Be migration by the interstitial mechanism in Cu2O (space group Pn-3m) (cuprite, charge +2) was studied in r2SCAN (remark: In r2SCAN a form with the displaced host atom further from the guest, or the host further rearranged, lies up to 0.1 eV below the lowest compact form; The lowest form's or the saddle's largest moves, in the smaller cell and then in HSE06, add up to over 0.8 Å, so HSE06's value is less sure), where its three-dimensional migration energy equals 0.32 eV.
S migration by the vacancy mechanism in AlN (space group P63mc) (wurtzite, on N's site, paired with a vacancy of N, charge +2) was studied in r2SCAN (remark: The guest and the vacancy have formal charges of one sign, so they may repel, and be kept together only by the definition), where its migration barrier in the (0 0 1) plane equals 4.79 eV, its highest transition state energy for dopant hopping equals 4.07 eV and its upper-bound estimate of the three-dimensional migration energy barrier equals 4.85 eV.